{"compound": "TlZnInCl6", "space_group": "No. 149", "method": "r²SCAN+rVV10", "mean Bader atomic volume of thallium [Å³]": 33.0, "mean Bader atomic volume of zinc [Å³]": 10.3, "mean Bader atomic volume of indium [Å³]": 13.6, "mean Bader atomic volume of chlorine [Å³]": 30.9}